Calculated properties

We ran PET-OMAD-S (machine-learned potential) on Au2SnSb (R-3m) and found that its unit cell volume (hexagonal axes) is 269.8 Å³, its number of atoms in the cell is 12 and its volume per atom is 22.48 Å³.
We ran r²SCAN on tetragonal Ag5 Au1 Ba8 (I-4) and found that its unit cell volume (28 atoms) is 1093 Å³ and its volume per atom is 39.04 Å³.
We ran AM05 on orthorhombic GdSi (gadolinium monosilicide) (Pnma) and found that its unit cell volume (Z = 4) is 172.5 Å³.
When monoclinic Ag2 Cd1 Ge1 Se3 Te1 (Cm) is calculated with vdW-DF2, the volume of the conventional unit cell (Z = 2) is 505.0 Å³.